Calculations on AlInSi2O7 (C2) with PBEsol yield a B0 of 173 GPa. With r2SCAN, we obtain for Hf2 N4 Sc3 (C2/m, monoclinic) a D_calc of 7.90 g/cc, an energy relative to competing phases of 51 meV/atom, an atomization energy per atom of 6.79 eV/atom and an electronic density of states at the Fermi level N(EF) of 0.29 per eV per atom. With r2SCAN, we obtain for Ba2 C1 Co2 Ge2 (P-1, triclinic) an average net Bader charge per Ba atom of 1.25 e, an average net Bader charge per Co atom of -0.15 e, an average net Bader charge per Ge atom of -0.59 e and an average net Bader charge per C atom of -1.01 e. Calculations on Hg0.125Cd0.875Se/Zn0.9375Mg0.0625Te (substrate: GaSb(001)) with HSE06 + spin-orbit coupling yield a conduction band offset Ec(Zn0.9375Mg0.0625Te) − Ec(Hg0.125Cd0.875Se) of 1.472 eV, a valence band offset Ev(Hg0.125Cd0.875Se) − Ev(Zn0.9375Mg0.0625Te) of -0.617 eV, a calculated bandgap of Hg0.125Cd0.875Se of 1.138 eV and a calculated bandgap of Zn0.9375Mg0.0625Te of 1.993 eV. Calculations on Ti2GaN MAX phase with vdW-DF3-opt2 yield a B0 of 165 GPa. Experiment gives it a bulk modulus of 189 GPa (hexagonal, fit to compression data up to about 50 GPa). With r2SCAN, we obtain for LaYRh2 (Amm2) an average volume of lanthanum atoms by Bader partitioning of 21.6 Å³, an average volume of yttrium atoms by Bader partitioning of 16.1 Å³ and an average volume of rhodium atoms by Bader partitioning of 25.7 Å³. Calculations on Ag3 Ba1 Sn1 (Fmm2, orthorhombic) with optPBE-vdW yield a cell volume per atom of 27 A^3/atom. With HSE06 without dispersion (on r2SCAN+D4's structures), we obtain for As2 Mo1 O7 (P2_1/c, monoclinic) (scheme: MBD-FI, parts: layers) an exfoliation energy (HSE06, no vdW correction) of 1.3 meV Å⁻².